Computed values

L11 CuNi (R-3m)
functional: WC
volume of the conventional unit cell (hexagonal axes): 65.33 Å³
number of formula units Z: 3

Pb5Sn3Ru (Amm2)
functional: rev-vdW-DF2
volume of the conventional unit cell (Z = 2): 524.2 Å³

In2RuLi (Fm-3m)
functional: GGA-PBE
volume of the conventional unit cell (Z = 4): 277.4 Å³

Cd6S5Te (R3)
functional: PET-OMat-S+D3(BJ) (machine-learned potential)
volume of the conventional unit cell (hexagonal axes, Z = 3): 957.9 Å³